First-principles data

| Compound | Space group | Theory | Result |
|---|---|---|---|
| BaAgPTe₄ | I-4 | DFT-HSE06 | volume of the conventional unit cell (Z = 2) 564.1 Å³ |
| CrTiZrN₃ | Imm2 | DFT-PBE | volume of the unit cell 123.9 Å³; number of atoms in the cell 12; volume per atom 10.32 Å³ |
| W₃MoO₁₂ | P4 | PET-OMAD-S (machine-learned potential) | conventional cell volume 218.1 Å³; number of formula units Z 1; volume per atom 13.63 Å³ |
| MgGeS₂ | R-3m | DFT-PBEsol | unit cell volume (hexagonal axes, 12 atoms) 223.1 Å³; volume per atom 18.59 Å³ |
| Sc2InAl | Fm-3m | DFT-r2SCAN | unit cell volume (16 atoms) 332.8 Å³ |
| Zr₅Ti₇O₂₄ | Pc | r²SCAN+rVV10 | cell volume (72 atoms) 764.6 Å³ |
| Gd2Ni2Zn | P4/mbm | DFT-r2SCAN | unit cell volume (Z = 2) 190.3 Å³; volume per atom 19.03 Å³ |
| TaTiWSi₆ | Fmm2 | rSCAN | volume of the conventional unit cell 503.2 Å³; number of atoms in the cell 36 |
| SrRe₂Si₂ | I4/mmm | DFT-r2SCAN | volume of the conventional unit cell 183.6 Å³; number of formula units Z 2; volume per atom 18.36 Å³ |
| Hf₃Bi₂S₃ | P-62m | PET-OMAD-S (machine-learned potential) | volume of the conventional unit cell 186.6 Å³; number of atoms in the cell 8; volume per atom 23.33 Å³ |
| L12 Pd₃Fe | - | DFT-PBEsol | unit-cell volume (Z = 1) 56.06 Å³ |
| BaPt₄P₆ | C2/c | DFT-r2SCAN | unit cell volume 780.1 Å³; number of formula units Z 4; volume per atom 17.73 Å³ |
| Ta₃Mo | P4/mmm | DFT (LDA) | cell volume 66.71 Å³; number of formula units Z 1 |
| ZrAuIn₂ | P4/mmm | DFT-PBEsol | conventional cell volume (4 atoms) 80.20 Å³ |
| Cs2Ni3S4 | Fddd | DFT-r2SCAN | unit cell volume (Z = 8) 1770 Å³ |
| SnGeO4 | P-421m | DFT-PBEsol | unit cell volume 129.1 Å³; number of formula units Z 2 |
| Hf₅TiSn₂ | I4/mmm | DFT-r2SCAN | unit cell volume 335.5 Å³; number of atoms in the cell 16 |
| Sc₂ZnTiO₆ | R-3 | DFT-r2SCAN | cell volume V (hexagonal axes) 336.8 Å³; number of formula units Z 3 |
| MgCrSb | P4/nmm | r²SCAN+rVV10 | unit-cell volume (Z = 2) 125.1 Å³ |
| Fe₅Pb | P-3m1 | DFT-r2SCAN | conventional cell volume (Z = 1) 82.99 Å³ |
| SrPd₃H₂ | R-3m | DFT-r2SCAN | volume of the unit cell (hexagonal axes) 255.4 Å³; number of formula units Z 3 |
| ThC | R-3m | DFT-r2SCAN | unit cell volume (hexagonal axes, 24 atoms) 457.4 Å³; volume per atom 19.06 Å³ |
| scheelite-type yttrium orthovanadate | I4₁/a | AM05 | conventional cell volume 280.8 Å³; number of atoms in the cell 24 |
| Mn₄NiAl₅ | P4/mmm | DFT-PBEsol | volume of the conventional unit cell 125.0 Å³; number of atoms in the cell 10 |